Computed values

[r2SCAN meta-GGA] Cr3Rh (Pm-3n): logarithmic volume derivative of the magnetic moment = 2.15, K = 117 GPa
[r2SCAN meta-GGA] W2CrAl (No. 71): logarithmic volume derivative of the magnetic moment = 2.97, K = 215 GPa
[r2SCAN meta-GGA] Zr4MnPd (P4/mcc): logarithmic volume derivative of the magnetic moment = 1.48, K = 108 GPa
[r2SCAN+rVV10] CrSb3S8 (No. 166): logarithmic volume derivative of the magnetic moment = 0.27, K = 29.0 GPa